Computed values

compound	symmetry	theory	direct absorption coefficient at 589 nm [per μm]	ideal PCE at 0.5 μm absorber thickness (direct transitions only) [%]
SnHgSrBa	F-43m	r2SCAN shifted to the HSE06 gap with spin–orbit coupling	64	2.4
Ca3Ge3Mo2O12	Ia-3d	r2SCAN+U shifted to the HSE06 gap	0.00	1.4
zirconium disulphide (ZrS2)	Fd-3m	r2SCAN shifted to the HSE06 gap	3.4	27.4
AgRa2IO6	Fm-3m	r2SCAN shifted to the HSE06 gap	0.47	13.7